Calculated properties

| crystal | symmetry | case | theory | result |
|---|---|---|---|---|
| Ag2NiO2 | R-3m | - | r2SCAN+U | formation energy from the elements -0.6 eV atom⁻¹ |
| Ti3C2 | R-3m | - | DFT (PBEsol) | DOS within ~0.2 eV of EF 0.484 states/eV per atom; Drude ħω_p (rms average over x, y and z) 3.155 eV; intraband plasma frequency ωp (E ∥ ab) 3.441 eV; intraband plasma energy for polarisation parallel to the c axis 2.485 eV; product of resistivity and electron mean free path, averaged over directions 16.93 10⁻¹⁶ Ω m²; basal-plane ρλ 14.33 10⁻¹⁶ Ω m² |
| C24H28B2CaN16O2 | P-1 | - | r2SCAN+rVV10 | stiffness matrix element C24 0.8 GPa; stiffness matrix element C25 2.2 GPa; stiffness matrix element C26 -2.1 GPa; stiffness matrix element C34 -3.5 GPa; stiffness matrix element C35 4.7 GPa; stiffness matrix element C36 -2.4 GPa |
| wurtzite AlN | P63mc | P on N's site | r2SCAN with HSE06 band edges | number of singly occupied orbitals in the +3 charge state 1; number of singly occupied orbitals in the +2 charge state 0.00; number of singly occupied orbitals in the +1 charge state 1; number of singly occupied orbitals in the 0 charge state 0.00 |